Calculated properties

| formula | space group | case | theory | remark | result | experimental value |
|---|---|---|---|---|---|---|
| trigonal HfSiC₂ | P3m1 | neutral Si-on-Hf antisite defect (site 3 of 4), 48-atom cell | B3LYP | - | calculated widest gap near the Fermi level 2.115 eV; calculated gap between filled and empty levels 2.115 eV | - |
| stannite Cu₂ZnSiTe₄ | - | Nb-on-Zn substitution, 1 in 4 | HISS | doubtful: the moment doesn't fit the electron count, so bands are partly filled on this k-mesh | calculated widest gap near the Fermi level 0.218 eV; calculated gap between filled and empty levels 0.000 eV; net spin moment of the cell 1.25 μB; largest spin moment on one atom 1.169 μB | undoped Cu2ZnSiTe4 (stannite, I-42m): band gap 1.47 eV (300 K, direct) |
| orthorhombic HgZn₃O₄ | Pmn2₁ | Se-on-O substitution (site 2 of 3), 1 in 16 | r²SCAN+D3(BJ) | - | calculated widest gap near the Fermi level 0.619 eV; calculated gap between filled and empty levels 0.162 eV | - |
| SrCu2O2 | Fddd | - | mBEEF | - | calculated widest gap near the Fermi level 2.191 eV; calculated gap between filled and empty levels 2.191 eV | SrCu2O2 (I41/amd): band gap 3.3 eV (298 K) |
| hexagonal MoTe₂ | P6̄m2 | - | HSE12s | - | calculated widest gap near the Fermi level 1.175 eV; calculated gap between filled and empty levels 1.175 eV | MoTe2 (phase not stated): band gap 1.0 eV (layer-type structure) |
| orthorhombic Cd₃ZnSe₂Te₂ | Amm2 | neutral Zn vacancy, 32-atom cell | HSE | doubtful: the run may have ended in a false, metastable or unconverged electronic or spin state | calculated widest gap near the Fermi level 1.521 eV; calculated gap between filled and empty levels 0.000 eV | - |
| tetragonal CdZnSi₂As₄ | I4̄ | Au-on-Zn substitution, 1 in 8 | HSE | - | calculated widest gap near the Fermi level 1.000 eV; largest spin moment on one atom 0.144 μB | - |
| CsNa2YBr6 | R3 | neutral Br-on-Na antisite (site 2 of 2), 30-atom cell | GGA-PBEsol | doubtful | calculated widest gap near the Fermi level 1.885 eV | - |
| monoclinic HfSnS₄ | C2/m | Cl-on-S substitution (next to 2 Hf and 1 Sn), 1 in 24 | r²SCAN+D3(BJ) | - | calculated widest gap near the Fermi level 0.540 eV; calculated gap between filled and empty levels 0.000 eV | - |
| Na2AgSbCl6 | R3 | - | HSE | - | calculated widest gap near the Fermi level 3.409 eV; calculated gap between filled and empty levels 3.409 eV | - |
| K3NiO2 | P42/mnm | neutral K vacancy (12-fold site), 24-atom cell | PBE0 | doubtful | calculated widest gap near the Fermi level 2.079 eV | - |
| cubic Sr₂AlNbO₆ | Fm3̄m | - | PBE0 | - | calculated widest gap near the Fermi level 5.372 eV; calculated gap between filled and empty levels 5.372 eV | - |